Computed values

Q: What does r²SCAN+rVV10 give for BaHg3Sc2Os2O12 (Pn-3, no. 201)?
A: The ρ is 9.40 g cm⁻³, the E_hull (compound itself excluded from the hull) is 31 meV per atom and the cohesion energy is 5.09 eV/atom.

Task: estimate the r²SCAN+rVV10 result for 51.9SnO2–23.5Ga2O3–24.7ZnO glass (mol%) (remark: a learned potential made the glass).
Answer: mass density 6.001 g cm⁻³, Young's modulus E 126.441 GPa, average cation coordination number 5.167, mean bond length ⟨d⟩ 1.997 Å and formation energy relative to the pure elements -1.817 eV/atom

Q: What does DFT-r2SCAN give for Cr2SiO4 (Fddd, no. 70)?
A: The ρ is 4.27 g cm⁻³ and the cohesion energy is 5.63 eV/atom.

Q: What does DFT-HSE06 give for SrCa2NP (P4/mmm, no. 123)?
A: The ρ is 3.148 g cm⁻³, the mean nearest-neighbor separation is 2.589 Å, the cell parameter a is 4.726 Å, the lattice parameter c is 5.024 Å and the mean P-site bond distance (CN = 12) is 3.413 Å.

Task: estimate the r²SCAN+D3(BJ) result for InGa3TeSeS2 (Cm, no. 8).
Answer: ρ 4.716 g cm⁻³, mean nearest-neighbor separation 2.426 Å, cell parameter a 16.64 Å, cell length b 3.839 Å, lattice parameter c 6.596 Å and lattice parameter β (conventional cell) 96.56 °

Q: What does DFT-r2SCAN give for Zr5Pb3Si (P63/mcm, no. 193)?
A: The ρ is 9.26 g cm⁻³, the E_hull (compound itself excluded from the hull) is -43 meV per atom, the cohesion energy is 5.18 eV/atom and the N(E_F) is 0.59 per eV per atom.

Q: What does r²SCAN+rVV10 give for 77SiO2-23TiO2 glass (mol%) (remark: a learned potential made the glass)?
A: The mass density is 2.448 g cm⁻³, the Young's modulus E is 62.011 GPa, the average cation coordination number is 4.153, the mean bond length ⟨d⟩ is 1.674 Å and the formation energy relative to the pure elements is -3.026 eV/atom.

Task: estimate the r²SCANh result for YCu8Ga7O16 (C2/m, no. 12).
Answer: ρ 6.15 g cm⁻³ and E_hull (compound itself excluded from the hull) 47 meV per atom

Task: estimate the r²SCAN+rVV10 result for Ga3AsTeSe2 (Cm, no. 8).
Answer: ρ 5.35 g cm⁻³, E_hull (compound itself excluded from the hull) 39 meV per atom, cohesion energy 3.38 eV/atom and N(E_F) 0.04 per eV per atom

Q: What does DFT-HSE06 give for MgTiO3 (Cmcm, no. 63)?
A: The ρ is 4.157 g cm⁻³, the mean nearest-neighbor separation is 1.966 Å, the cell parameter a is 2.861 Å, the cell length b is 9.364 Å, the lattice parameter c is 7.168 Å and the mean Ti-site bond distance (CN = 6) is 1.954 Å.
Experimentally, MgTiO3 (hexagonal, R-3) has a density of 3.91 g/cm³.

Task: estimate the r²SCAN+rVV10 result for 26.6In2O3–34.2SnO2–22.8GeO2–16.5SiO2 glass (mol%) (remark: a learned potential made the glass).
Answer: mass density 5.87 g cm⁻³

Q: What does DFT-PBEsol give for CoPt2Al4 (C2/m, no. 12)?
A: The ρ is 9.051 g cm⁻³, the mean nearest-neighbor separation is 2.445 Å, the cell parameter a is 13.02 Å, the cell length b is 2.853 Å, the lattice parameter c is 6.230 Å and the lattice parameter β (conventional cell) is 118.0 °.

Q: What does r²SCAN+rVV10 give for Ge17S83 glass (remark: a learned potential made the glass)?
A: The mass density is 2.34 g cm⁻³.

Task: estimate the DFT-r2SCAN result for NdTbS3 (Pnma, no. 62).
Answer: ρ 5.80 g cm⁻³ and E_hull (compound itself excluded from the hull) -4 meV per atom

Q: What does r²SCAN+rVV10 give for patrónite (VS4)?
A: The ρ is 2.83 g cm⁻³, the E_hull (compound itself excluded from the hull) is -28 meV per atom and the cohesion energy is 4.11 eV/atom.
When it is measured, the density is 2.83 g/cm³ (patronite, calculated from X-ray cell).

Task: estimate the DFT-r2SCAN result for TiFeAl (Cmcm).
Answer: ρ 5.04 g cm⁻³, cohesion energy 4.66 eV/atom and N(E_F) 0.621 per eV per atom